First-principles data

tetragonal Nb2Pt [I4/mcm] | optB88-vdW | unit cell volume (Z = 4): 214.9 Å³ | volume per atom: 17.90 Å³